1. BaP2S6 (C2/c): HSE06 calculated electronic band gap 3.08 eV